First-principles data

[r2SCAN] SrScGa2 (P4/mmm, #123): unscreened plasma frequency = 4.47 eV, Fermi velocity v_F (rms) = 6.08 ×10⁵ m/s, product of resistivity and mean free path = 15.9 ×10⁻¹⁶ Ω m², minimum plasma frequency = 3.48 eV, ω_p,max = 4.89 eV, figure of merit ρλ along the optimal transport axis = 13.4 ×10⁻¹⁶ Ω m²
[r2SCAN] Co2Pt (C2/m): unscreened plasma frequency = 5.55 eV, Fermi velocity v_F (rms) = 4.22 ×10⁵ m/s, product of resistivity and mean free path = 9.28 ×10⁻¹⁶ Ω m², minimum plasma frequency = 5.10 eV, ω_p,max = 5.96 eV, figure of merit ρλ along the optimal transport axis = 7.10 ×10⁻¹⁶ Ω m²
[r2SCAN] YPt7Sn2P2 (I4/mmm, #139): unscreened plasma frequency = 4.07 eV, Fermi velocity v_F (rms) = 6.48 ×10⁵ m/s, product of resistivity and mean free path = 20.9 ×10⁻¹⁶ Ω m², minimum plasma frequency = 3.53 eV, ω_p,max = 4.31 eV, figure of merit ρλ along the optimal transport axis = 18.3 ×10⁻¹⁶ Ω m²
[r2SCAN] V3Cr3Sn2 (R32, #155): unscreened plasma frequency = 2.03 eV, Fermi velocity v_F (rms) = 2.77 ×10⁵ m/s, product of resistivity and mean free path = 34.8 ×10⁻¹⁶ Ω m², minimum plasma frequency = 2.00 eV, ω_p,max = 2.08 eV, figure of merit ρλ along the optimal transport axis = 33.3 ×10⁻¹⁶ Ω m²
[r2SCAN] Mg3IrGa (Pmmn): unscreened plasma frequency = 5.27 eV, Fermi velocity v_F (rms) = 6.68 ×10⁵ m/s, product of resistivity and mean free path = 12.6 ×10⁻¹⁶ Ω m², minimum plasma frequency = 4.43 eV, ω_p,max = 5.98 eV, figure of merit ρλ along the optimal transport axis = 9.59 ×10⁻¹⁶ Ω m²
[r2SCAN] TiNbNi2Si4 (P4mm): unscreened plasma frequency = 2.83 eV, Fermi velocity v_F (rms) = 3.27 ×10⁵ m/s, product of resistivity and mean free path = 21.8 ×10⁻¹⁶ Ω m², minimum plasma frequency = 2.38 eV, ω_p,max = 3.03 eV, figure of merit ρλ along the optimal transport axis = 19.7 ×10⁻¹⁶ Ω m²
[r2SCAN] CoRh3Ir4 (C2/m, #12): unscreened plasma frequency = 5.71 eV, Fermi velocity v_F (rms) = 4.10 ×10⁵ m/s, product of resistivity and mean free path = 6.80 ×10⁻¹⁶ Ω m², minimum plasma frequency = 4.87 eV, ω_p,max = 6.98 eV, figure of merit ρλ along the optimal transport axis = 4.90 ×10⁻¹⁶ Ω m²
[r2SCAN] La2YIn (I4/mmm): unscreened plasma frequency = 3.72 eV, Fermi velocity v_F (rms) = 3.86 ×10⁵ m/s, product of resistivity and mean free path = 14.4 ×10⁻¹⁶ Ω m², minimum plasma frequency = 3.38 eV, ω_p,max = 3.88 eV, figure of merit ρλ along the optimal transport axis = 12.8 ×10⁻¹⁶ Ω m²
[r2SCAN] BaLaAu2 (P4/mmm): unscreened plasma frequency = 4.45 eV, Fermi velocity v_F (rms) = 4.85 ×10⁵ m/s, product of resistivity and mean free path = 12.9 ×10⁻¹⁶ Ω m², minimum plasma frequency = 4.23 eV, ω_p,max = 4.56 eV, figure of merit ρλ along the optimal transport axis = 12.4 ×10⁻¹⁶ Ω m²
[r2SCAN] BaInGe (P63/mmc): unscreened plasma frequency = 2.49 eV, Fermi velocity v_F (rms) = 3.97 ×10⁵ m/s, product of resistivity and mean free path = 33.7 ×10⁻¹⁶ Ω m², minimum plasma frequency = 2.33 eV, ω_p,max = 2.78 eV, figure of merit ρλ along the optimal transport axis = 30.0 ×10⁻¹⁶ Ω m²
[r2SCAN] CaPd6Sn4 (P-6m2, #187): unscreened plasma frequency = 3.67 eV, Fermi velocity v_F (rms) = 5.70 ×10⁵ m/s, product of resistivity and mean free path = 22.4 ×10⁻¹⁶ Ω m², minimum plasma frequency = 3.38 eV, ω_p,max = 4.18 eV, figure of merit ρλ along the optimal transport axis = 17.3 ×10⁻¹⁶ Ω m²
[r2SCAN] Zr6Cu7Zn16 (Fm-3m, #225): unscreened plasma frequency = 2.39 eV, Fermi velocity v_F (rms) = 2.81 ×10⁵ m/s, product of resistivity and mean free path = 30.0 ×10⁻¹⁶ Ω m²
[r2SCAN] AgIr5S8 (F-43m): unscreened plasma frequency = 1.20 eV, Fermi velocity v_F (rms) = 1.54 ×10⁵ m/s, product of resistivity and mean free path = 57.7 ×10⁻¹⁶ Ω m², spin polarisation of the current = 100 %
[r2SCAN] Y5Rh4Cu (P4/mmm, #123): unscreened plasma frequency = 4.22 eV, Fermi velocity v_F (rms) = 5.28 ×10⁵ m/s, product of resistivity and mean free path = 15.7 ×10⁻¹⁶ Ω m², minimum plasma frequency = 3.98 eV, ω_p,max = 4.34 eV, figure of merit ρλ along the optimal transport axis = 13.7 ×10⁻¹⁶ Ω m²
[r2SCAN] Sr2Ag6P5 (I4/mmm): unscreened plasma frequency = 2.92 eV, Fermi velocity v_F (rms) = 5.94 ×10⁵ m/s, product of resistivity and mean free path = 35.8 ×10⁻¹⁶ Ω m², minimum plasma frequency = 2.55 eV, ω_p,max = 3.09 eV, figure of merit ρλ along the optimal transport axis = 32.6 ×10⁻¹⁶ Ω m²
[r2SCAN+rVV10] Am2Bi (I4/mmm, #139): unscreened plasma frequency = 2.18 eV, Fermi velocity v_F (rms) = 3.26 ×10⁵ m/s, product of resistivity and mean free path = 38.6 ×10⁻¹⁶ Ω m², minimum plasma frequency = 1.06 eV, ω_p,max = 2.56 eV, figure of merit ρλ along the optimal transport axis = 29.0 ×10⁻¹⁶ Ω m²